Calculated properties

the study of doping limits (r2SCAN+rVV10, against HSE06's band edges) gives SrAl2Te2SeS in R3m a p-type Fermi-level pinning energy above the valence-band maximum of 0.88 eV.
the study of doping limits (r2SCAN+rVV10, against HSE06's band edges) gives BaMg₂Sb₂ in P3̄m1, trigonal a p-type Fermi-level pinning energy above the valence-band maximum of -0.14 eV, an n-type doping limit below the CBM of -0.55 eV and a lesser of the p-type doping limit above E_V and the n-type doping limit below E_C of -0.55 eV.